Computed values

| compound | symmetry | system | functional | result |
|---|---|---|---|---|
| rhombohedral Fe$_3$Ti$_2$Sb$_2$ | R3m, #160 | absolute temperature 600 K | DFT (r2SCAN) | third-order force as a percentage of the second-order force for classical thermal displacements 21; 100 × τ$_{4ph}$⁻¹/τ$_{total}$⁻¹ for heat-carrying modes 5; percentage contribution of tunneling to thermal conductivity 4 |
| tetragonal CuO (copper(II) oxide) | I4/m, #87 | absolute temperature 300 K | DFT (r2SCAN) | third-order force as a percentage of the second-order force for classical thermal displacements 20; 100 × τ$_{4ph}$⁻¹/τ$_{total}$⁻¹ for heat-carrying modes 8; percentage contribution of tunneling to thermal conductivity 1 |
| hexagonal MoO$_3$ (molybdic oxide) | P6$_3$/m, #176 | absolute temperature 600 K | DFT (r2SCAN) | third-order force as a percentage of the second-order force for classical thermal displacements 21; 100 × τ$_{4ph}$⁻¹/τ$_{total}$⁻¹ for heat-carrying modes 25; percentage contribution of tunneling to thermal conductivity 18 |
| infinite-layer CuCaO$_2$ | - | absolute temperature 600 K | DFT (r2SCAN) | third-order force as a percentage of the second-order force for classical thermal displacements 26; 100 × τ$_{4ph}$⁻¹/τ$_{total}$⁻¹ for heat-carrying modes 23; percentage contribution of tunneling to thermal conductivity 10 |
| monoclinic Pb$_2$As$_3$O$_6$Br | P2$_1$/m, #11 | absolute temperature 300 K | DFT (r2SCAN) | third-order force as a percentage of the second-order force for classical thermal displacements 16; 100 × τ$_{4ph}$⁻¹/τ$_{total}$⁻¹ for heat-carrying modes 17; percentage contribution of tunneling to thermal conductivity 36 |
| Mo2SeS3 | P-6m2 | at 600 K | r2SCAN+rVV10 | third-order force as a percentage of the second-order force for classical thermal displacements 16; 100 × τ$_{4ph}$⁻¹/τ$_{total}$⁻¹ for heat-carrying modes 4; percentage contribution of tunneling to thermal conductivity 0.00 |
| monoclinic InSb$_2$S$_4$Cl | C2/m, #12 | absolute temperature 300 K | r2SCAN+rVV10 | third-order force as a percentage of the second-order force for classical thermal displacements 17; 100 × τ$_{4ph}$⁻¹/τ$_{total}$⁻¹ for heat-carrying modes 15; percentage contribution of tunneling to thermal conductivity 19 |
| rhombohedral Cr$_9$Sr$_6$O$_2$S$_{22}$ | R-3, #148 | absolute temperature 600 K | DFT (r2SCAN) | third-order force as a percentage of the second-order force for classical thermal displacements 27; 100 × τ$_{4ph}$⁻¹/τ$_{total}$⁻¹ for heat-carrying modes 19; percentage contribution of tunneling to thermal conductivity 50 |
| CaMg2SbN | P4/mmm | at 300 K | DFT (r2SCAN) | third-order force as a percentage of the second-order force for classical thermal displacements 14; 100 × τ$_{4ph}$⁻¹/τ$_{total}$⁻¹ for heat-carrying modes 16; percentage contribution of tunneling to thermal conductivity 4 |
| rhombohedral MgBa$_2$C$_6$O$_6$N$_6$ | R-3, #148 | absolute temperature 600 K | DFT (r2SCAN) | third-order force as a percentage of the second-order force for classical thermal displacements 16; 100 × τ$_{4ph}$⁻¹/τ$_{total}$⁻¹ for heat-carrying modes 13; percentage contribution of tunneling to thermal conductivity 20 |
| euclase (BeAlSiO$_5$H) | - | absolute temperature 300 K | DFT (r2SCAN) | third-order force as a percentage of the second-order force for classical thermal displacements 12 |
| beta-vanadium oxyphosphate | - | absolute temperature 300 K | DFT (r2SCAN) | third-order force as a percentage of the second-order force for classical thermal displacements 14; 100 × τ$_{4ph}$⁻¹/τ$_{total}$⁻¹ for heat-carrying modes 11; percentage contribution of tunneling to thermal conductivity 9 |
| tetragonal SnBeSb$_2$ | I-42d, #122 | absolute temperature 300 K | r2SCAN+rVV10 | third-order force as a percentage of the second-order force for classical thermal displacements 17; 100 × τ$_{4ph}$⁻¹/τ$_{total}$⁻¹ for heat-carrying modes 8; percentage contribution of tunneling to thermal conductivity 0.00 |
| rhombohedral ZnRb$_2$Cs$_2$As$_2$ | R-3m, #166 | absolute temperature 300 K | r2SCAN+rVV10 | third-order force as a percentage of the second-order force for classical thermal displacements 28; 100 × τ$_{4ph}$⁻¹/τ$_{total}$⁻¹ for heat-carrying modes 14; percentage contribution of tunneling to thermal conductivity 11 |
| BiNiIrO6 | P42nm | at 300 K | r2SCAN+U | third-order force as a percentage of the second-order force for classical thermal displacements 14; 100 × τ$_{4ph}$⁻¹/τ$_{total}$⁻¹ for heat-carrying modes 5; percentage contribution of tunneling to thermal conductivity 2 |
| orthorhombic PtK$_2$S$_2$ | Immm, #71 | absolute temperature 300 K | DFT (r2SCAN) | third-order force as a percentage of the second-order force for classical thermal displacements 20; 100 × τ$_{4ph}$⁻¹/τ$_{total}$⁻¹ for heat-carrying modes 12; percentage contribution of tunneling to thermal conductivity 3 |
| orthorhombic MnSmCsSe$_3$ | Cmcm, #63 | absolute temperature 600 K | r2SCAN+rVV10 | third-order force as a percentage of the second-order force for classical thermal displacements 30; 100 × τ$_{4ph}$⁻¹/τ$_{total}$⁻¹ for heat-carrying modes 23; percentage contribution of tunneling to thermal conductivity 14 |
| BaAl2Te4 | P4/nbm | at 300 K | r2SCAN+rVV10 | third-order force as a percentage of the second-order force for classical thermal displacements 19; 100 × τ$_{4ph}$⁻¹/τ$_{total}$⁻¹ for heat-carrying modes 10; percentage contribution of tunneling to thermal conductivity 4 |
| tetragonal SnCa$_4$S$_5$ | I4, #79 | absolute temperature 600 K | DFT (r2SCAN) | third-order force as a percentage of the second-order force for classical thermal displacements 27; 100 × τ$_{4ph}$⁻¹/τ$_{total}$⁻¹ for heat-carrying modes 20; percentage contribution of tunneling to thermal conductivity 24 |
| trigonal Gd$_2$O$_2$Se (gadolinium oxyselenide) | P-3m1, #164 | absolute temperature 600 K | DFT (r2SCAN) | third-order force as a percentage of the second-order force for classical thermal displacements 21; 100 × τ$_{4ph}$⁻¹/τ$_{total}$⁻¹ for heat-carrying modes 10; percentage contribution of tunneling to thermal conductivity 3 |
| tetragonal CrMnCoO$_4$ | P4$_1$22, #91 | absolute temperature 300 K | r2SCAN+U | third-order force as a percentage of the second-order force for classical thermal displacements 16; 100 × τ$_{4ph}$⁻¹/τ$_{total}$⁻¹ for heat-carrying modes 2; percentage contribution of tunneling to thermal conductivity 4 |
| rhombohedral Y$_2$CBr$_2$ | R-3m, #166 | absolute temperature 300 K | r2SCAN+rVV10 | third-order force as a percentage of the second-order force for classical thermal displacements 17; 100 × τ$_{4ph}$⁻¹/τ$_{total}$⁻¹ for heat-carrying modes 6; percentage contribution of tunneling to thermal conductivity 1 |
| ordoñezite (zinc antimonate) | - | absolute temperature 600 K | DFT (r2SCAN) | third-order force as a percentage of the second-order force for classical thermal displacements 19; 100 × τ$_{4ph}$⁻¹/τ$_{total}$⁻¹ for heat-carrying modes 10; percentage contribution of tunneling to thermal conductivity 6 |
| orthorhombic Nb$_3$AgO$_8$ | Ibam, #72 | absolute temperature 300 K | DFT (r2SCAN) | third-order force as a percentage of the second-order force for classical thermal displacements 13; 100 × τ$_{4ph}$⁻¹/τ$_{total}$⁻¹ for heat-carrying modes 11; percentage contribution of tunneling to thermal conductivity 41 |